First-principles data

Ga4Al5BiSb6As2 (P1) | r²SCAN | volume of the conventional unit cell (Z = 1): 502.4 Å³
lanthanum ruthenium phosphide (LaRu2P2) (I4/mmm) | PBEsol | unit-cell volume: 170.6 Å³ | number of formula units Z: 2
Mg2InSbN4 (Pmn21) | HSE06 | volume of the conventional unit cell: 221.7 Å³ | number of atoms in the cell: 16 | volume per atom: 13.85 Å³
cobalt platinum oxide (Co3PtO6) (P2/m) | r²SCAN | unit cell volume: 98.40 Å³ | number of atoms in the cell: 10
Ni-Zn compound NiZn (R-3m) | PBEsol | unit-cell volume (hexagonal axes, 6 atoms): 69.85 Å³ | volume per atom: 11.64 Å³
gallium(III) arsenate (GaAsO4) (C2221) | HSE06 | volume of the conventional unit cell (24 atoms): 380.4 Å³
HfSn2Se3S3 (R3) | r²SCAN+D3(BJ) | unit cell volume (hexagonal axes, Z = 3): 666.8 Å³ | volume per atom: 24.70 Å³
YTaN2O (Pmc21) | HSE06 | volume of the unit cell: 244.7 Å³ | number of formula units Z: 4
ScTlSSe (P-6m2) | optB88-vdW | unit cell volume (Z = 2): 198.7 Å³ | volume per atom: 24.84 Å³
V5W4 (P-3m1) | r²SCAN+SOC | unit cell volume: 128.8 Å³ | number of formula units Z: 1
vanadium nickel gallium carbide (V4NiGaC2) (P-6m2) | SevenNet-0 (machine-learned potential) | cell volume: 93.07 Å³ | number of atoms in the cell: 8 | volume per atom: 11.63 Å³
CoNiSi2 (Pmc21) | MACE-MPA-0 (machine-learned potential) | unit cell volume (8 atoms): 94.87 Å³
Mn3FeGeAs (Pmm2) | r²SCAN | volume of the unit cell (Z = 1): 88.80 Å³
strontium beryllium nitride (SrBe2N2) (I4/mcm) | LDA | conventional cell volume: 227.3 Å³ | number of atoms in the cell: 20
Ti-Fe-Ga compound Ti4Fe5Ga (P4/mmm) | PET-OMat-S (machine-learned potential) | unit cell volume: 127.0 Å³ | number of formula units Z: 1 | volume per atom: 12.70 Å³
Ni-Rh-Zn compound NiRhZn3 (Cmcm) | r²SCAN | unit cell volume (Z = 4): 255.8 Å³ | volume per atom: 12.79 Å³